Compound & Symmetry & Functional & Result \\
\hline
Mo2CCl2 & P-3m1 & r2SCAN+D4 & cell volume 83.00 Å³; number of formula units Z 1 \\
Cd4SSe3 & R3m & PBEsol & cell volume (hexagonal axes) 656.5 Å³; number of formula units Z 3; volume per atom 27.35 Å³ \\
FeGa2S4 & C2/m & rVV10 & cell volume (Z = 2) 270.7 Å³ \\
titanite-type CaAlTaO5 & - & HSE06 & cell volume 405.1 Å³; number of atoms in the cell 32 \\
RbOH·H2O & Cmc21 & r2SCAN+D3 & cell volume 268.3 Å³; number of formula units Z 4 \\
Ca2ZnO3 & P-3m1 & PBEsol+D3(BJ) & cell volume (6 atoms) 70.96 Å³ \\
Sc4GeTe2S & P2/m & r2SCAN & cell volume (8 atoms) 178.6 Å³ \\
AgB & R-3m & PBEsol & cell volume (hexagonal axes, 12 atoms) 142.8 Å³ \\
LiBa3IrO6 & C2/c & r2SCAN & cell volume 683.8 Å³; number of atoms in the cell 44 \\
Cs2NaMg2H7 & I4/mmm & r2SCAN+rVV10 & cell volume (Z = 2) 372.0 Å³ \\
BaAgAu2Zn & I-4m2 & LDA & cell volume 217.5 Å³; number of formula units Z 2; volume per atom 21.75 Å³ \\
C10H10Cl2HgN6O2 & P-1 & HSE06+D3 & cell volume 350.7 Å³; number of atoms in the cell 31 \\